crystal  space group  theory  remark  result
IrTaP  Pnma  MACE-MPA-0 (machine-learned potential)  -  cell volume V 174.2 Å³; number of atoms in the cell 12
Co6Pd  P-3m1  PBEsol  -  unit cell volume 154.9 Å³; number of formula units Z 2
Ni3Sn-type InTi3  -  PBEsol  -  conventional cell volume 139.7 Å³; number of formula units Z 2
Ni2Pd  Immm  PET-OMat-S (machine-learned potential)  -  unit cell volume 74.43 Å³; number of atoms in the cell 6; volume per atom 12.41 Å³
SnAlCuTe4  I-4  LDA  -  conventional cell volume (Z = 2) 417.9 Å³; volume per atom 29.85 Å³
Yb4As2O  I4/mmm  r2SCAN  -  unit cell volume (14 atoms) 307.0 Å³
Cd4CoCu3  P4/mmm  r2SCAN  doubtful  volume of the conventional unit cell 125.5 Å³; number of atoms in the cell 8; volume per atom 15.69 Å³
AuNb4  C2/m  r2SCAN+rVV10  -  unit cell volume 176.0 Å³; number of formula units Z 2
A15 AuTa3  -  SevenNet-l3i5 (machine-learned potential)  -  cell volume V (Z = 2) 144.5 Å³; volume per atom 18.06 Å³
NiTiGe2Si2  C2  PBE  -  conventional cell volume 180.0 Å³; number of formula units Z 2
In5P3As2  R3m  PW91  -  conventional cell volume (hexagonal axes) 843.9 Å³; number of formula units Z 3
Ga2ZnCu2S5  C222  r2SCAN  -  unit-cell volume (40 atoms) 750.8 Å³
RbCrO2  P63/mmc  r2SCAN+U  -  volume of the conventional unit cell 104.1 Å³; number of formula units Z 2; volume per atom 13.01 Å³
Zr3Hf2TiGe2P  Ama2  r2SCAN  -  unit cell volume (Z = 4) 670.3 Å³
GeS2  Pa-3  rev-vdW-DF2  -  unit cell volume 218.2 Å³; number of atoms in the cell 12
Ag8Au  I4/mmm  r2SCAN  -  unit cell volume (18 atoms) 311.4 Å³